| Crystal | Space group | System | Method | Relative energy vs. the C2/m ordering with 38% heteroatomic pairs [meV per atom] |
|---|---|---|---|---|
| Sc5In2N7 | C2/m, #12 | ordering with C2/m symmetry, 48% of pairs unlike | PET-OMAD-S (machine-learned potential) | 9.230 |